Calculated properties

At the r²SCAN level, the (110) facet of GaIrRuCr (F-43m, cubic) (film thickness 10.5 Å) (remark: not the ground state) shows a calculated VBM–CBM gap of 0.00 eV.
At the Boltzmann equation in r2SCAN level, La2ZnO4 (P42/ncm) (temperature: 300) shows an average phonon linewidth-to-frequency ratio at 300 K from the Boltzmann transport equation with r2SCAN of 22.81 %.
At the r²SCAN level, Al4Hf2C5 (R-3m, rhombohedral) shows a mean atoms-in-molecules (AIM) charge on Hf of 2.10 e, a mean atoms-in-molecules (AIM) charge on Al of 2.37 e and a mean atoms-in-molecules (AIM) charge on C of -2.74 e.
At the r²SCAN level, Yb4Ba3O9 (R3, rhombohedral) shows an enthalpy of formation of -3.23 eV/atom.